First-principles data

ZrPdSb (Pnma) | PBEsol | volume of the conventional unit cell: 230.4 Å³ | number of formula units Z: 4 | volume per atom: 19.20 Å³